Task: estimate the r2SCAN+rVV10 result for hafnium carbodiimide (001) [Pbcn].
Answer: surface formation energy 0.66 J/m²

Task: estimate the r2SCAN result for Sc4Pt4Sb3Te (210) [P-43m].
Answer: surface formation energy 1.12 J/m²

Task: estimate the r2SCAN+rVV10 result for Ba3MgO (110) [Pm-3m] (terminated by a half layer of BaMgO over 2 Ba).
Answer: surface formation energy 0.55 J/m²

Task: estimate the r2SCAN+U+rVV10 result for the (011) surface of NiSeO4 [Cmcm].
Answer: surface formation energy 0.82 J/m²

Task: estimate the r2SCAN result for SrAgAs (10-11) [P6_3/mmc] (terminated by a half layer of Sr over Ag).
Answer: surface formation energy 0.81 J/m²

Q: What does r2SCAN give for Ce2Os3Si (10-11) [R-3m]?
A: The surface formation energy is 1.71 J/m².

Q: What does r2SCAN give for ScPd2Zn2 (110) [C2/m] (terminated by a half layer of Sc over Zn)?
A: The surface formation energy is 1.55 J/m².

Task: estimate the PBEsol result for Mn2Fe5Co (11-20) [R3m] (3.6 Å film) (remark: doubtful).
Answer: surface formation energy 3.15 J/m²